With derived from HSE06 and from an estimate of the branch point (r2SCAN), we obtain for TlPbBiMg3In2O12 [R3] a shifted BPE referenced to the bottom of the conduction band of 1.180 eV.